Computed values

According to r2SCAN meta-GGA, Ru2NiLa6 in C2/m, #12 has an energy above hull (E_hull) of 41 meV/atom, an atomisation energy per atom of 4.78 eV per atom, a density of states at the Fermi energy of 0.85 per eV per atom, a γ_bare of 18.09 mJ/(mol K²) and a ρ_calc of 6.44 g/cc. At the r²SCAN+rVV10, harmonic, at constant volume level, AgPtMg2 in Fm-3m, #225 shows a harmonic heat capacity at 298 K by r2SCAN of 93.2 J/(mol K).